First-principles data

MoPt<sub>3</sub> (Pm-3m) / rev-vdW-DF2 / total magnetic moment 1.58 μB/formula unit
RuFeIr<sub>4</sub> (Pmmm) / DFT-LDA / total magnetic moment 1.36 μB/formula unit
fluorite-type PtSn<sub>2</sub> / r²SCAN / total magnetic moment 0.00 μB/formula unit
Co<sub>3</sub>NiCu<sub>6</sub> (C2) / GGA-PBEsol (remark: another spin order may be lower) / total magnetic moment 4.92 μB/formula unit
MgZnGe<sub>2</sub>As<sub>4</sub> (I-4) / r2SCAN+rVV10 / total magnetic moment 0.00 μB/formula unit
Gd<sub>2</sub>NiCuGe<sub>2</sub> (Pmc2<sub>1</sub>) / r²SCAN / total magnetic moment 0.00 μB/formula unit
MnFe2PdNi2 (P4mm) / DFT-LDA (remark: another spin order may be lower) / total magnetic moment 10.53 μB/formula unit
Sr2RhVO6 (I4/m) / r²SCAN / total magnetic moment 0.00 μB/formula unit
U<sub>2</sub>CoS<sub>5</sub> (C2/c) / HSE / total magnetic moment 5.00 μB/formula unit
BiGaO<sub>3</sub> (Cmc2<sub>1</sub>) / r²SCAN / total magnetic moment 0.00 μB/formula unit
Sr<sub>2</sub>RhCd (Fm-3m) / r²SCAN / total magnetic moment 0.00 μB/formula unit
PdGe<sub>7</sub>Te<sub>16</sub> (I-4) / r2SCAN+rVV10 / total magnetic moment 0.00 μB/formula unit
RbTiTaO<sub>5</sub> (Pnma) / HSE / total magnetic moment 0.00 μB/formula unit
Sn5P12S5 (P21) / r2SCAN+rVV10 / total magnetic moment 0.00 μB/formula unit
MgGaAl (Pnma) / r²SCAN / total magnetic moment 0.00 μB/formula unit
SrVO3 (P21/m) / DFT-LDA / total magnetic moment 1.0 μB/formula unit